Within r²SCAN, Au9 Ca2 Zn3 [C222] is found to have a mean Bader basin volume (Ca) of 12.9 Å³, a mean Bader basin volume (Au) of 21.9 Å³ and a mean Bader basin volume (Zn) of 12.4 Å³.

Within r²SCAN, B5 Br1 O9 Pb2 [Pnn2] is found to have a mean Bader basin volume (Pb) of 22.0 Å³, a mean Bader basin volume (B) of 1.3 Å³, a mean Bader basin volume (O) of 14.1 Å³ and a mean Bader basin volume (Br) of 35.0 Å³.

Cr1 Ga1 Se3 [Pnma] was studied in r²SCAN, where its mean Bader basin volume (Ga) equals 14.4 Å³, its mean Bader basin volume (Cr) equals 10.9 Å³ and its mean Bader basin volume (Se) equals 31.2 Å³.

MnTi4N5 [I4/mmm] was studied in r²SCAN, where its mean Bader basin volume (Mn) equals 8.1 Å³, its mean Bader basin volume (Ti) equals 7.6 Å³ and its mean Bader basin volume (N) equals 11.2 Å³.

Within r²SCAN, Cu2 In1 Sr5 [I4/mcm] is found to have a mean Bader basin volume (Sr) of 25.9 Å³, a mean Bader basin volume (Cu) of 39.1 Å³ and a mean Bader basin volume (In) of 71.7 Å³.

Zr6CN5 [C2/m] was studied in r²SCAN, where its mean Bader basin volume (Zr) equals 11.5 Å³, its mean Bader basin volume (C) equals 13.8 Å³ and its mean Bader basin volume (N) equals 12.8 Å³.

Rb2RaBr4 [I-42d] was studied in r²SCAN+rVV10, where its mean Bader basin volume (Rb) equals 27.7 Å³, its mean Bader basin volume (Ra) equals 32.0 Å³ and its mean Bader basin volume (Br) equals 41.5 Å³.

Within r²SCAN, Ga1 Pd6 Te1 [P4/mmm] is found to have a mean Bader basin volume (Pd) of 15.7 Å³, a mean Bader basin volume (Ga) of 12.2 Å³ and a mean Bader basin volume (Te) of 18.8 Å³.

In2 Pt1 Zr6 [P-62m] was studied in r²SCAN, where its mean Bader basin volume (Zr) equals 19.0 Å³, its mean Bader basin volume (Pt) equals 28.5 Å³ and its mean Bader basin volume (In) equals 29.2 Å³.

Within r²SCAN+rVV10, Br8 K3 Pb1 Rb3 [R-3m] is found to have a mean Bader basin volume (Rb) of 29.2 Å³, a mean Bader basin volume (K) of 22.3 Å³, a mean Bader basin volume (Pb) of 25.5 Å³ and a mean Bader basin volume (Br) of 45.7 Å³.

Within r²SCAN, Cd2 O8 Pt3 [R-3m] is found to have a mean Bader basin volume (Cd) of 16.1 Å³, a mean Bader basin volume (Pt) of 13.1 Å³ and a mean Bader basin volume (O) of 12.0 Å³.

Mn1 O4 Ti1 [P2/c] was studied in r²SCAN+U, where its mean Bader basin volume (Mn) equals 6.6 Å³, its mean Bader basin volume (Ti) equals 6.8 Å³ and its mean Bader basin volume (O) equals 11.2 Å³.

Within r²SCAN, C2 Ge2 Sc3 Zr1 [P3m1] is found to have a mean Bader basin volume (Sc) of 10.5 Å³, a mean Bader basin volume (Zr) of 13.3 Å³, a mean Bader basin volume (Ge) of 27.3 Å³ and a mean Bader basin volume (C) of 16.8 Å³.

Within r²SCAN, RbAg3SeS [C2/m] is found to have a mean Bader basin volume (Rb) of 28.2 Å³, a mean Bader basin volume (Ag) of 19.4 Å³, a mean Bader basin volume (Se) of 31.6 Å³ and a mean Bader basin volume (S) of 26.5 Å³.

Within r²SCAN+rVV10, C14H12O2S2 [P-1] is found to have a mean Bader basin volume (C) of 10.6 Å³, a mean Bader basin volume (H) of 6.2 Å³, a mean Bader basin volume (O) of 17.9 Å³ and a mean Bader basin volume (S) of 16.4 Å³.

O8 Pt1 S2 [P21/c] was studied in r²SCAN+rVV10, where its mean Bader basin volume (Pt) equals 12.9 Å³, its mean Bader basin volume (S) equals 3.7 Å³ and its mean Bader basin volume (O) equals 14.9 Å³.

Within r²SCAN+U, Cs2 Mn1 O12 P4 [P21/c] is found to have a mean Bader basin volume (Cs) of 35.4 Å³, a mean Bader basin volume (Mn) of 10.2 Å³, a mean Bader basin volume (P) of 3.0 Å³ and a mean Bader basin volume (O) of 16.8 Å³.

Hf2 P1 Zn1 [P21/m] was studied in r²SCAN, where its mean Bader basin volume (Hf) equals 15.0 Å³, its mean Bader basin volume (Zn) equals 17.3 Å³ and its mean Bader basin volume (P) equals 20.1 Å³.

Within r²SCAN, B6 Ba3 Rh8 [Fmmm] is found to have a mean Bader basin volume (Ba) of 21.1 Å³, a mean Bader basin volume (Rh) of 16.7 Å³ and a mean Bader basin volume (B) of 8.8 Å³.

Within r²SCAN, Au5 Ca6 Sn1 [Immm] is found to have a mean Bader basin volume (Ca) of 14.0 Å³, a mean Bader basin volume (Au) of 34.0 Å³ and a mean Bader basin volume (Sn) of 37.5 Å³.

Within r²SCAN, Ag4 Al2 Mg1 [I4/mmm] is found to have a mean Bader basin volume (Mg) of 6.1 Å³, a mean Bader basin volume (Ag) of 24.4 Å³ and a mean Bader basin volume (Al) of 11.1 Å³.

Within r²SCAN, Ca1 S4 Si1 Sr1 [Ama2] is found to have a mean Bader basin volume (Sr) of 18.9 Å³, a mean Bader basin volume (Ca) of 14.8 Å³, a mean Bader basin volume (Si) of 5.6 Å³ and a mean Bader basin volume (S) of 32.8 Å³.

Co3 Ni3 Rh2 [Pmmn] was studied in r²SCAN, where its mean Bader basin volume (Co) equals 10.3 Å³, its mean Bader basin volume (Ni) equals 10.7 Å³ and its mean Bader basin volume (Rh) equals 14.7 Å³.

Within r²SCAN, La4 Ru1 Sn2 [C2/m] is found to have a mean Bader basin volume (La) of 26.3 Å³, a mean Bader basin volume (Ru) of 31.3 Å³ and a mean Bader basin volume (Sn) of 40.1 Å³.